Simulation summary

We ran r2SCAN meta-GGA on monoclinic Y$_{2}$ZnSn (P2$_{1}$/m, no. 11) and found that its energy span of the magnon dispersion is 247 meV.
We ran r2SCAN meta-GGA on cubic ZrTiTa$_{2}$ (F$\bar{4}$3m, no. 216) and found that its energy span of the magnon dispersion is 281 meV.
We ran r2SCAN meta-GGA on CaZrCu2 (P4/mmm) and found that its energy span of the magnon dispersion is 150 meV.